Formula & Symmetry & Method & Resistivity times mean free path along worst axis [×10⁻¹⁶ Ω m²] \\
\hline
monoclinic Zr3Ni2Rh2As4 & Pm & DFT-r2SCAN & 45.8 \\